First-principles data

| formula | symmetry | system | theory | result |
|---|---|---|---|---|
| SrSi(AsO4)2 | C2/m | electrons | HSE06 + SOC | (PF/τ)_max (300 K) 2.8 ×10¹⁰ W/(m K² s); (PF/τ)_max (600 K) 7.8 ×10¹⁰ W/(m K² s); (PF/τ)_max (900 K) 14 ×10¹⁰ W/(m K² s) |
| MoTe2 | P21/m | - | r²SCAN+rVV10 | average second-order on-site IFC of Mo atoms 249 N/m; average second-order on-site IFC of Te atoms 137 N/m |
| Mg4Ag | #87 | - | r2SCAN meta-GGA | ρλ along the worst axis 15.2 ×10⁻¹⁶ Ω m² |
| ZnMnCr4S8 | #216 | - | r2SCAN meta-GGA | TDDFT absorption depth at 30.4 nm 82.5 nm; TDDFT absorption depth at 58.4 nm 11.8 nm; reflectivity at 30.4 nm (TDDFT) 0.18 %; reflectivity at 58.4 nm (TDDFT) 14.7 % |